r²SCAN run on YSc₂GaO (P4/mmm) finished: plasma energy = 3.79 eV, v_F,rms = 3.83 ×10⁵ m/s, ρλ = 13.3 ×10⁻¹⁶ Ω m², minimum plasma frequency = 3.73 eV, maximum plasma frequency = 3.88 eV, resistivity–mean free path product along the best axis = 13.2 ×10⁻¹⁶ Ω m²
r2SCAN+rVV10 run on CdSe (cadmium selenide) (P6₃/m) finished: average on-site force constant of Cd = 87 N/m, average on-site force constant of Se = 110 N/m
r2SCAN with HSE06 band edges run on Bi₂Ti₄O₁₁ (bismuth tetratitanate) (C2/c), Ti_Bi (remark: further charges may be stable) finished: (+/0) defect level above the top of the valence band = 2.94 eV
r²SCAN run on TaPt₃ (Pm3̄m), +2% biaxial strain in the (110) plane, other dimensions held finished: mean nearest-neighbor separation = 2.811 Å, shortest Ta–X distance (X in the first shell) = 2.811 Å, longest Ta–neighbour distance in the first coordination sphere = 2.867 Å
r2SCAN+rVV10 run on BiMnRhSe₄ (C2/m) finished: net spin moment = 0.0 μB/atom
r²SCAN run on Zr₆O (P3̄1m) finished: magnitude of C_Q(O) = 0.172 MHz, highest O NQR frequency = 0.052 MHz
HSE06 + spin-orbit coupling run on C₂H₃AgN₄ (C2/c), n-type carriers finished: Seebeck coefficient at 900 K and a carrier concentration of 1e+18 cm⁻³ = -692 μV/K, Seebeck coefficient at 900 K and a carrier concentration of 1e+19 cm⁻³ = -494 μV/K, Seebeck coefficient at 900 K and a carrier concentration of 1e+20 cm⁻³ = -297 μV/K, Seebeck coefficient at 900 K and a carrier concentration of 1e+21 cm⁻³ = -110 μV/K
r²SCAN run on Y₆Pd₅Cu (Cmmm) finished: spectral extent of optical hyperbolicity = 0.00 eV, mean imaginary part of the interband dielectric function from 800 to 2500 nm = 10